First-principles data

Q: What does hybrid DFT (HSE06) give for monoclinic In₂ScYN₄ in P2/m, #10?
A: The calculated largest energy gap near the Fermi level is 2.843 eV and the calculated energy gap between occupied and unoccupied states is 2.843 eV.

Q: What does DFT (LDA) give for rhombohedral HfScN in R3m, #160?
A: The E_form is -1.53 eV atom⁻¹.